Simulation summary

| Formula | Symmetry | Functional | Spread of the adsorption energy of CO over BEEF-vdW's ensemble [eV] |
|---|---|---|---|
| tetragonal Cu<sub>2</sub>PdTi<sub>2</sub> (110) surface | P4/nmm, tetragonal | the study of adsorption in BEEF-vdW (on RPBE's structures) | 0.33 |